Simulation summary

Compound & Symmetry & Case & Functional & Remark & Result \\
\hline
MnCo₄Ga₃ & Pmmm, #47 & under biaxial strain of +2.4% in the (100) plane, other dimensions fixed & r²SCAN & doubtful & computed VBM–CBM gap 0.0 eV \\
Ba3Mg3In2Ga & P-62m & +3% biaxial strain in the (11-20) plane & HSE03 & doubtful & strain energy per atom 7.470 meV/atom \\
Sr2Cu3O4Cl2 & I4/mmm & at 600 K & r²SCAN & - & median velocity of phonons carrying heat along the worst-conducting direction 1.5 km s⁻¹; κ-weighted median phonon lifetime for transport along the least conductive direction 8.1 ps \\
Cu2HgSiTe3S & Cm & Hg vacancy, in the growth that favours it most & r²SCAN+rVV10 with HSE06 band edges & - & defect formation energy of the 0 charge state for E_F at the valence band edge 1.30 eV; defect formation energy of the -1 charge state for E_F at the valence band edge 1.32 eV; defect formation energy of the -2 charge state for E_F at the valence band edge 1.40 eV \\
RuNi₂Cu₃ & Pm, #6 & +2% isotropic strain within the (010) plane & optPBE-vdW & - & DOS within ~0.2 eV of E_F 1.111 states/eV per atom \\
Ta₅Hg & C2/m, #12 & - & r²SCAN & - & ΔH_f 0.1 eV/atom \\
Cs3LiIrO4 & C2/c & - & r²SCAN & - & electron effective mass for density of states calculations 18 m_0; N_C (300 K) 1.9e+21 cm^-3; E(next same-spin CB) − E(lowest CB) 0.00 eV; effective mass (holes) 46 m_0; valence band DOS mass 18 m_0; effective density of states in the valence band at 300 K 2e+21 cm^-3 \\
LaFeGe₃(101) surface & I4mm, #107 & Ge termination above Ge and Fe & r²SCAN & - & work function φ 4.9 eV \\
AgCdFeF₆ & P4₂nm, #102 & - & r²SCAN+U & - & net magnetization 0.0 μB per atom \\
ZrO₂(110) (P2₁/c) covered by WN(10-10) (P-6m2) & - & - & r²SCAN+rVV10 & - & smallest cross-interface atomic separation 1.89 Å; interfacial dipole 1.85 eV \\
Mn2Sc2O7 & Fd-3m & - & r²SCAN+U & - & electron effective mass m* 0.99 m_0 \\
CsSrVF₆ & Imma, #74 & - & r²SCAN+U shifted to the HSE06 gap & - & n (E ∥ a, λ = 589 nm) 1.46; refractive index for 589 nm light polarised parallel to the b-axis 1.50; refractive index along the c axis at 589 nm 1.50 \\